First-principles data

tetragonal MgCs2H4 in I4/mmm by r2SCAN-L -> unit cell volume (Z = 2) 266.8 Å³, volume per atom 19.06 Å³
cubic RuNb3 in Fm-3m by r2SCAN+rVV10 -> unit cell volume (16 atoms) 264.3 Å³
tetragonal Ni2K3Cl7 in I4/mmm by r2SCAN+U -> unit cell volume 583.2 Å³, number of formula units Z 2, volume per atom 24.30 Å³
Sc2Ge2S5 in P-3m1 by rev-vdW-DF2 -> unit cell volume (9 atoms) 185.9 Å³
half-Heusler NiYSb by PET-OMat-S (machine-learned potential) -> unit cell volume (12 atoms) 256.6 Å³
trigonal AlInCu2O4 in P-3m1 by rev-vdW-DF2+U -> unit cell volume 95.62 Å³, number of formula units Z 1
orthorhombic ZrOF2 in Pca2_1 by r2SCAN+rVV10 -> unit cell volume 196.0 Å³, number of formula units Z 4, volume per atom 12.25 Å³
CuPt-ordered InGaAs2 in R3m by LDA -> unit cell volume (hexagonal axes) 299.0 Å³, number of formula units Z 3
rhombohedral AgCo3Ir in R3m by BEEF-vdW -> unit cell volume (hexagonal axes) 202.2 Å³, number of formula units Z 3
trigonal Al2Cu3Rh2Nb in P3m1 by SevenNet-0 (machine-learned potential) -> unit cell volume (8 atoms) 117.5 Å³, volume per atom 14.68 Å³
trigonal Ga4Tl4S3Se5 in P3m1 by PBE+D3(BJ) -> unit cell volume 420.6 Å³, number of formula units Z 1, volume per atom 26.29 Å³
rhombohedral Mo2ZnLi2N4 in R3m by r2SCAN -> unit cell volume (hexagonal axes, Z = 3) 258.4 Å³
SrLaPSe in R3m by HSE06 -> unit cell volume (hexagonal axes, Z = 3) 352.6 Å³
rhombohedral Mg4Hg3S3Te4 in R3m by PBEsol -> unit cell volume (hexagonal axes, Z = 3) 1229 Å³
KNaCoF4 in Fmm2 by PBE+U -> unit cell volume 425.2 Å³, number of formula units Z 4
C7H9NO2S in P1 by rVV10 -> unit cell volume 380.9 Å³, number of atoms in the cell 40